First-principles data

formula & symmetry & case & functional & remark & result \\
\hline
K4Nb8SiO18(PO4)4 & P-4m2, #115 & silicon-on-niobium antisite defect, atomic position 4i: 0.32, 0.32, 0.5 & r2SCAN with HSE06 band edges & By its imaginary polar vibration the perfect crystal would distort at 0 K, and these numbers are for the undistorted form & N_unpaired (q = +1) 0.00; N_unpaired (q = 0) 1; N_unpaired (q = -1) 0.00 \\
SrMgSi & Pnma, #62 & temperature: 600 K & r²SCAN & - & lattice thermal conductivity (k_L) 1.8 W/(m K); lattice thermal conductivity κ_l in the absence of isotopic disorder 1.8 W/(m K); phonon thermal conductivity κ_ph in grains of size 100 nm 1.4 W/(m K); lattice thermal diffusivity 1.1 mm²/s; volumetric specific heat at constant volume 1.60 MJ/(m³ K); heat-capacity-weighted mean anharmonic linewidth relative to frequency (%) 3.5 \\
YZr4N4 & I4/m, #87 & oxygen substitutional on nitrogen, substitution level 1/16 & GGA-PBEsol & - & energy of substitution -1.50 eV \\
LiTiF5 & C2/c, #15 & sulfur substitutional on fluorine, atomic position 4e: 0, 0.93, 0.25 & HSE06 & further charges may be stable & (+3/+1) charge transition level above the VBM 3.62 eV; (+3/+1) charge transition level below the CBM 2.75 eV; (+1/0) charge transition level above the VBM 3.76 eV; donor ionization energy (+1/0) 2.62 eV; acceptor ionization energy (0/-1) 4.36 eV; (0/-1) charge transition level below the CBM 2.01 eV \\
Ta2O5 & Pmma, #51 & - & r2SCAN+SOC & - & spin splitting of the valence band 0.00 meV; valence-band spin-splitting constant 0.00 eV Å; spin splitting of the conduction band 0.00 meV; k-linear conduction-band spin-splitting coefficient 0.00 eV Å \\
Ag2InGaSe4 & I-4, #82 & electron carriers & r2SCAN+SOC & The undoped crystal's own electrons and holes change the coefficient by 10 μV/K or more up to 10¹⁸ per cm³ at 900 K, and the second set's often at heavier doping and lower temperature too. Those values hang on the gap, and on giving electrons and holes the same relaxation time. r2SCAN usually makes a gap too narrow. HSE06 gives these bands a gap of 1.15 eV & thermoelectric power (TEP) at 600 K with doping of 1e+18 per cubic centimetre -282 μV K⁻¹; thermoelectric power (TEP) at 600 K with doping of 1e+19 per cubic centimetre -120 μV K⁻¹ \\
LaScPt2 & Amm2, #38 & - & PET-MAD-S 1.6 (machine-learned potential) & - & mean atomic volume 21.9 Å³ per atom \\
half-Heusler TiPtSn(100) surface & - & terminated by a half layer of Pt, with TiSn beneath, from the bulk band edges & r²SCAN & - & CBM depth below vacuum 3.73 eV \\
SrGa2O4 & P21, #4 & magnesium substitutional on gallium, on the 2a site, fractional coordinates 0.29, 0.33, 0.81 & r2SCAN with HSE06 band edges & - & acceptor ionization energy (0/-1) 1.39 eV; (0/-1) charge transition level below the CBM 3.41 eV \\
La2PdAl6 & P-3m1, #164 & - & GGA-PBEsol & - & frequency of the lowest Γ-point optical mode (negative values denote imaginary frequencies) 77.76 cm-1; phonon-limited basal-plane resistivity at 300 K 56.64 micro-ohm cm; c-axis resistivity due to electron-phonon scattering at 300 K 87.67 micro-ohm cm; λ_e-ph 0.661; electronic MFP λ_e (T = 300 K) 3.198 nm \\
CoNi & P-3m1, #164 & - & PBEsol+DMFT & - & maximum long-time d-shell magnetic moment in the paramagnetic phase 0.794 Bohr magnetons; largest instantaneous d-shell magnetic moment 1.624 Bohr magnetons \\
Ni6AlTe2 & Cm, #8 & - & r2SCAN+rVV10 & - & near-Fermi-level density of states (DOS, window half-width ≈ 0.4 eV) 0.718 states/eV per atom \\